DFT results

Li3CuO3 in No. 136 was studied in DFT (r2SCAN), where its frequency ω of the strongest infrared-active mode equals 595 cm^-1, its intensity of the strongest infrared line equals 1014 km/mol, its IR intensity summed over all modes equals 3192 km/mol and its maximum polar LO phonon wavenumber equals 703 cm^-1.
BaSi2O2N2 in No. 36 was studied in DFT (r2SCAN), where its frequency ω of the strongest infrared-active mode equals 843 cm^-1, its intensity of the strongest infrared line equals 1498 km/mol, its IR intensity summed over all modes equals 6589 km/mol and its maximum polar LO phonon wavenumber equals 1087 cm^-1.
anorthite (CAS2) in No. 2 was studied in DFT (r2SCAN), where its frequency ω of the strongest infrared-active mode equals 897 cm^-1, its intensity of the strongest infrared line equals 1121 km/mol, its IR intensity summed over all modes equals 8830 km/mol and its maximum polar LO phonon wavenumber equals 1197 cm^-1.
MgSeO4 (magnesium selenate) in No. 62 was studied in DFT (r2SCAN), where its frequency ω of the strongest infrared-active mode equals 815 cm^-1, its intensity of the strongest infrared line equals 468 km/mol, its IR intensity summed over all modes equals 2888 km/mol and its maximum polar LO phonon wavenumber equals 990 cm^-1.
SmCrO3 (samarium chromite) in No. 62 was studied in r²SCAN+U and HSE06, where its frequency ω of the strongest infrared-active mode equals 393 cm^-1, its intensity of the strongest infrared line equals 706 km/mol, its IR intensity summed over all modes equals 4605 km/mol and its maximum polar LO phonon wavenumber equals 716 cm^-1.
Within DFT (r2SCAN), Tl3AsO4 in P63 is found to have a frequency ω of the strongest infrared-active mode of 777 cm^-1, an intensity of the strongest infrared line of 1376 km/mol, an IR intensity summed over all modes of 4282 km/mol and a maximum polar LO phonon wavenumber of 811 cm^-1.
Within DFT (r2SCAN), Ba2GaNbO6 in No. 225 is found to have a frequency ω of the strongest infrared-active mode of 205 cm^-1, an intensity of the strongest infrared line of 7521 km/mol, an IR intensity summed over all modes of 12083 km/mol and a maximum polar LO phonon wavenumber of 678 cm^-1.
Within r²SCAN+rVV10 and r²SCAN, ottemannite tin sesquisulfide is found to have a frequency ω of the strongest infrared-active mode of 185 cm^-1, an intensity of the strongest infrared line of 568 km/mol, an IR intensity summed over all modes of 2335 km/mol and a maximum polar LO phonon wavenumber of 321 cm^-1.
La2ZrO5 in No. 62 was studied in DFT (r2SCAN), where its frequency ω of the strongest infrared-active mode equals 295 cm^-1, its intensity of the strongest infrared line equals 1489 km/mol, its IR intensity summed over all modes equals 8736 km/mol and its maximum polar LO phonon wavenumber equals 666 cm^-1.
Within r²SCAN+U and HSE06, Mn3(AsO4)2 in P21/c is found to have a frequency ω of the strongest infrared-active mode of 791 cm^-1, an intensity of the strongest infrared line of 999 km/mol, an IR intensity summed over all modes of 6980 km/mol and a maximum polar LO phonon wavenumber of 884 cm^-1.
Within r²SCAN+rVV10 and r²SCAN, Ca4Al2(CO3)(OH)12·5H2O in No. 1 is found to have a frequency ω of the strongest infrared-active mode of 2936 cm^-1, an intensity of the strongest infrared line of 4329 km/mol, an IR intensity summed over all modes of 36283 km/mol and a maximum polar LO phonon wavenumber of 3837 cm^-1.
Within DFT (r2SCAN), BaCa3Si10O6N12 in No. 1 is found to have a frequency ω of the strongest infrared-active mode of 835 cm^-1, an intensity of the strongest infrared line of 3911 km/mol, an IR intensity summed over all modes of 33753 km/mol and a maximum polar LO phonon wavenumber of 1235 cm^-1.
Within DFT (r2SCAN), MgWO4 (magnesium tungstate) in No. 13 is found to have a frequency ω of the strongest infrared-active mode of 657 cm^-1, an intensity of the strongest infrared line of 1099 km/mol, an IR intensity summed over all modes of 5605 km/mol and a maximum polar LO phonon wavenumber of 929 cm^-1.
Sc2AlMoO6 in R3 was studied in r²SCAN+U and HSE06, where its frequency ω of the strongest infrared-active mode equals 439 cm^-1, its intensity of the strongest infrared line equals 3422 km/mol, its IR intensity summed over all modes equals 10033 km/mol and its maximum polar LO phonon wavenumber equals 749 cm^-1.
layered monoclinic germanium diselenide was studied in r²SCAN+rVV10 and r²SCAN, where its frequency ω of the strongest infrared-active mode equals 249 cm^-1, its intensity of the strongest infrared line equals 132 km/mol, its IR intensity summed over all modes equals 422 km/mol and its maximum polar LO phonon wavenumber equals 335 cm^-1.
Within DFT (r2SCAN), Cd2SnGeP4 in No. 82 is found to have a frequency ω of the strongest infrared-active mode of 320 cm^-1, an intensity of the strongest infrared line of 875 km/mol, an IR intensity summed over all modes of 2590 km/mol and a maximum polar LO phonon wavenumber of 377 cm^-1.